{"compound": "epsilon-titanium(II) oxide", "method": "DFT-PBEsol", "lowest principal resistivity ρ_min at 300 K (phonon scattering only) [uOhm cm]": 23.67, "resistivity anisotropy ρ_max/ρ_min": 1.00, "resistivity of a square wire of width 8 nm at 300 K [uOhm cm]": 56.3}
{"compound": "SnAuY", "space_group": "No. 186", "method": "DFT-r2SCAN", "lowest principal resistivity ρ_min at 300 K (phonon scattering only) [uOhm cm]": 38.26, "resistivity anisotropy ρ_max/ρ_min": 3.23, "Ziman resistivity ρe-ph at T = 77 K (r²SCAN) [uOhm cm]": 9.95, "temperature coefficient of the phonon-limited resistivity at 300 K in r2SCAN [% per K]": 0.347, "Drude relaxation time at 300 K (r2SCAN) [fs]": 41.4, "Drude plasma frequency calculated with r2SCAN [eV]": 1.54}